Simulation summary

Within r2SCAN+rVV10, BeZnTe2 (space group Pmn21, no. 31) (600 K) is found to have a frequency at 50% cumulative lattice thermal conductivity of 40 1/cm and a frequency at 90% cumulative lattice thermal conductivity of 101 1/cm.
Cd4Te3Se (space group Pmm2, no. 25) (300 K) was studied in r2SCAN+rVV10, where its frequency at 50% cumulative lattice thermal conductivity equals 22 1/cm and its frequency at 90% cumulative lattice thermal conductivity equals 57 1/cm.
Within DFT (r2SCAN), Ca2BiSbO6 (space group R3) (at 300 K) is found to have a frequency at 50% cumulative lattice thermal conductivity of 51 1/cm and a frequency at 90% cumulative lattice thermal conductivity of 173 1/cm.
Within r2SCAN+rVV10, In2GeSe (space group I-42d, no. 122) (300 K) is found to have a frequency at 50% cumulative lattice thermal conductivity of 30 1/cm and a frequency at 90% cumulative lattice thermal conductivity of 76 1/cm.
Within r2SCAN+rVV10, Sc3SbTe3 (space group I4132) (at 600 K) is found to have a frequency at 50% cumulative lattice thermal conductivity of 33 1/cm and a frequency at 90% cumulative lattice thermal conductivity of 117 1/cm.
PtNb2Se2S4 (space group C2/m, no. 12) (300 K) was studied in r2SCAN+rVV10, where its frequency at 50% cumulative lattice thermal conductivity equals 46 1/cm and its frequency at 90% cumulative lattice thermal conductivity equals 162 1/cm.
Within DFT (r2SCAN), ZnV2O6 (space group Pbcn) (at 300 K) is found to have a frequency at 50% cumulative lattice thermal conductivity of 74 1/cm and a frequency at 90% cumulative lattice thermal conductivity of 290 1/cm.
CaAl2As2 (space group R-3m) (at 300 K) was studied in DFT (r2SCAN), where its frequency at 50% cumulative lattice thermal conductivity equals 88 1/cm and its frequency at 90% cumulative lattice thermal conductivity equals 143 1/cm.